First-principles data

Formula & Space group & Case & Theory & Remark & Result \\
\hline
BaO$_3$PtSr & C2/m, monoclinic & P replacing O (site 2 of 3), 1 in 18 & r2SCAN & - & cell spin magnetic moment 1 μB; maximum local spin moment 0.321 μB \\
CsLi2BiBr6 & R-3 & Ge substituting for Bi, 1 in 4 & BEEF-vdW & - & cell spin magnetic moment 0.999 μB; maximum local spin moment 0.209 μB \\
Ga$_6$In$_2$SSe$_7$ & P3m1, trigonal & As replacing Se (site 3 of 7), 1 in 21 & r²SCAN+D3(BJ) & doubtful & cell spin magnetic moment 0.125 μB; maximum local spin moment 0.035 μB \\
tantalum nitride & I4$_1$md, tetragonal & neutral N vacancy, 36-atom cell & DD-RSH-CAM & - & cell spin magnetic moment 1 μB \\
CdNa$_2$O$_4$Ti & I-4, tetragonal & N replacing O, 1 in 16 & r²SCAN+D3(BJ)-ATM & - & cell spin magnetic moment 1 μB; maximum local spin moment 0.687 μB \\
cubic barium disilicide & - & Zr replacing Ba, 1 in 8 & SOGGA & doubtful & cell spin magnetic moment 0.499 μB; maximum local spin moment 0.154 μB \\
Ag$_2$S$_3$SnTeZn & P1, triclinic & P replacing Te, 1 in 4 & r²SCAN0 & - & cell spin magnetic moment 1 μB; maximum local spin moment 0.405 μB \\
In2PbBr6 & R3 & neutral Cu interstitial, 36-atom cell & r²SCAN+rVV10 & - & cell spin magnetic moment 1 μB; maximum local spin moment 0.358 μB \\